compound; space group; system; method; remark; result
MgCN₂ (magnesium carbodiimide); No. 122; -; LDA; doubtful: it includes the strain energy of another functional's geometry; energy relative to the P63/mmc phase 114.4 meV/atom
Rb2CaUS4; P2/m; -; r2SCAN+rVV10; -; spontaneous magnetization 0.10 T
Cu₃Mn(SeO₃)₄; No. 2; -; r2SCAN+U; -; "Cu 3d PDOS per atom integrated over occupied states 9.2; VBM-referenced center of mass of the occupied Cu 3d partial DOS -4.45 eV; Mn 3d PDOS per atom integrated over occupied states 5.1; VBM-referenced center of mass of the occupied Mn 3d partial DOS -2.80 eV; Se 4p PDOS per atom integrated over occupied states 2.0; VBM-referenced center of mass of the occupied Se 4p partial DOS -5.97 eV"
V5Ge; Cmmm; -; HSE06; -; calculated E_gap 0.00 eV
InGeSe; No. 166; selenium-site antimony, at the allowed chemical potentials that minimize its formation energy; r2SCAN+rVV10 with HSE06 band edges; -; "ΔE_f(q = 0) with the Fermi energy at the VBM 1.16 eV; ΔE_f(q = -1) with the Fermi energy at the VBM 1.19 eV"
NdCo₂B₂(001); No. 139; outermost layer half a plane of Nd, subsurface B; r2SCAN; -; scalar surface stress ½ Tr f (positive if tensile) 1.6 N/m
K₅Np₃O₁₂; No. 189; -; r2SCAN; -; calculated E_g (insulating spin channel) 1.86 eV
Sc₃SiB₅; No. 189; -; r2SCAN+rVV10; -; ΔH_f -0.85 eV atom⁻¹